P-62m CaAgP(10-10) on Pnma BaCl2(001) by r2SCAN+rVV10 -> work of separation 0.705 J/m², shortest distance across 2.73 Å, interface dipole 1.27 eV
NiZn2 (space group No. 62) by DFT-r2SCAN -> states at the Fermi level per eV per atom of its element (Ni 3d) 0.41, states at the Fermi level per eV per atom of its element (Zn 3d) 0.006
HgCdTi2O6 (space group No. 146) by DFT-HSE06 -> net moment 0.00 μB per atom
BaNiGe (space group No. 62) by DFT-r2SCAN -> shear modulus 21.9 GPa, Young's modulus 56.9 GPa, Poisson ratio 0.30, density 5.90 g/cm³, hydrostatic bulk modulus 44.8 GPa, universal anisotropy index 2.0
WNi6Sn (space group No. 123) by PET-OMat-S (machine-learned potential) -> shear modulus (Hill average) 71.21 GPa, Young's modulus (Hill average) 189.8 GPa, elastic constant C11 262.2 GPa, elastic constant C12 155.2 GPa, elastic constant C13 154.6 GPa, elastic constant C33 246.8 GPa
Li3Tl3MnCl8 (space group No. 166) by r2SCAN+U+rVV10 -> distance to the next valence band of its spin 0.00 eV
AgMn2Se4 (space group No. 10) by DFT-HSE06 -> calculated gap of one spin 1.96 eV
C10H12Br2CuN4O2 (space group No. 2) by PBEsol+DMFT -> largest lasting moment of a d shell in the paramagnet 0.121 μB, largest instantaneous moment of a d shell 0.434 μB